First-principles data

PET-OMat, by classical dynamics predicts that TiAu4 [I4/m, No. 87] (temperature: 1000) has a mean CLTE, 300 K to 1000 K (MD, universal potential) of 19.2 10⁻⁶/K.